Within PET-MAD-S 1.6 (machine-learned potential), BaPdP (space group P-6m2) is found to have a formation energy from the elements of -1.1 eV per atom.
Within DFT-HSE06, Sc3Ru2Ni (space group P4/mmm) is found to have a formation energy from the elements of -0.7 eV per atom.
LaY2NC2 (space group P-3m1) was studied in DFT-r2SCAN, where its formation energy from the elements equals -0.5 eV per atom.
Y2Pd6B (space group R-3m) was studied in DFT-r2SCAN, where its formation energy from the elements equals -0.8 eV per atom.
Within DFT-r2SCAN, Ge5CdSe4Te2 (space group Pmm2) is found to have a formation energy from the elements of 0.0 eV per atom.
AgBi2SbO6 (space group P-1) was studied in r2SCAN+rVV10, where its formation energy from the elements equals -1.3 eV per atom.
Within DFT-r2SCAN, hexagonal zirconium monoxide (space group P-62m) is found to have a formation energy from the elements of -2.9 eV per atom.
Within DFT-r2SCAN, Co3Rh2Ga8 (space group Cmmm) is found to have a formation energy from the elements of -0.3 eV per atom.
SiSe (silicon monoselenide) (space group Fm-3m) was studied in r2SCAN+rVV10, where its formation energy from the elements equals 0.1 eV per atom.
Rh3PtBi4 (space group P2/m) was studied in DFT-r2SCAN, where its formation energy from the elements equals -0.2 eV per atom.
Within TM, Co2Ni2GeSi (space group P4mm) (remark: doubtful) is found to have a formation energy from the elements of -0.3 eV per atom.
Within DFT-r2SCAN, Ca2Ni3ZnP4 (space group P-4m2) is found to have a formation energy from the elements of -0.8 eV per atom.